Calculated properties

| Formula | Space group | Method | Result |
|---|---|---|---|
| HfMnNi$_{4}$ | F-43m, #216 | r2SCAN | unit cell volume (Z = 4) 302.4 Å³; volume per atom 12.60 Å³ |
| InNbO$_{4}$ | P2$_{1}$/c, #14 | PBEsol | cell volume (Z = 2) 147.4 Å³ |